Computed values

ordered CaTa₀.₇₅Nb₀.₂₅N₂ (P2/m, #10) by r2SCAN => calculated E_gap 0.00 eV
TlAgZrSe₃ (P2₁/m, #11) by r2SCAN+rVV10 => calculated E_gap 0.85 eV
ordered ScOBr₀.₅Cl₀.₅ (Pmm2, #25) by r2SCAN+rVV10 => calculated E_gap 3.81 eV
ordered PbS₀.₄Te₀.₆ (C2/m, #12) by B3LYP => calculated E_gap 1.47 eV
RuWMoO₈ (Cm, #8), biaxially strained by -1.5% in the (100) plane by PBEsol => calculated E_gap 0.00 eV
ZnInAsTe (R3m) by G0W0 with spin-orbit coupling => calculated E_gap 0.94 eV
InBrCl₄ (C2/c, #15) by r2SCAN+rVV10 => calculated E_gap 2.82 eV
PbBi₂TiO₆ (R3, #146) by B3PW91 => calculated E_gap 3.64 eV
Rb2ThPuSe4 (P2/m) by HSE06 => calculated E_gap 0.00 eV
K₂MnGeF₆ (R-3, #148) by HSE12 => calculated E_gap 4.60 eV
C₂H₇N₃O₂ (P-1, #2) by HSE06+D3 => calculated E_gap 5.18 eV
NaScGeO₄ (I-4, #82) by SCAN+rVV10 => calculated E_gap 4.44 eV
RbK₂Cu₂F₇ (I4/mmm, #139) by HSE06 => calculated E_gap 2.66 eV
ordered Hg₀.₂Zn₀.₈S₀.₂Se₀.₈ (R3m, #160), biaxially strained by +0.5% in the (10-10) plane by PBEsol => calculated E_gap 0.16 eV
HfZr₂Cu₄Si₄ (Immm, #71) by HSE06 => calculated E_gap 0.00 eV
Ba₄TeO₃ (Pm-3m, #221) by HSE06 => calculated E_gap 2.73 eV